[r²SCAN] BaIn₂ZrN₄ [#121]: cell volume V (Z = 2) = 273.6 Å³, volume per atom = 17.10 Å³
[GGA-PBEsol] BaCuO₃ [#194]: conventional cell volume (10 atoms) = 134.1 Å³
[r2SCAN+rVV10] CsPS₃ [#9]: cell volume V (20 atoms) = 565.2 Å³
[PET-OMat-S (machine-learned potential)] Rb₂Bi₃ [#69]: unit-cell volume = 1752 Å³, number of atoms in the cell = 40, volume per atom = 43.81 Å³